Calculated properties

Ba3DyRhO6 (space group R-3c) by DFT-r2SCAN -> V/N 16 Å³ per atom